{"formula": "SbSeBr", "sg": "#62", "experimental value": "band gap 1.92 eV (single crystal, photoconductivity spectrum)", "xc": "HSE06", "computed smallest direct band-gap energy E_g,dir [eV]": 2.14, "computed band gap with SOC [eV]": 1.79, "computed E_g^dir (with SOC) [eV]": 1.96}
{"formula": "Cs2HgTiS4", "sg": "#70", "xc": "HSE06", "computed smallest direct band-gap energy E_g,dir [eV]": 3.61, "computed band gap with SOC [eV]": 3.46, "computed E_g^dir (with SOC) [eV]": 3.61}
{"formula": "ZnHf2Zr3Ta2O16", "sg": "#4", "xc": "HSE06", "computed smallest direct band-gap energy E_g,dir [eV]": 4.77}
{"formula": "InAlMoO6", "sg": "P42nm", "xc": "HSE06", "computed smallest direct band-gap energy E_g,dir [eV]": 2.53, "computed band gap with SOC [eV]": 2.53}